crystal	space group	theory	energy spacing of the two uppermost valence bands [eV]
BaGa2Se6Si	#1	r2SCAN+rVV10	0.12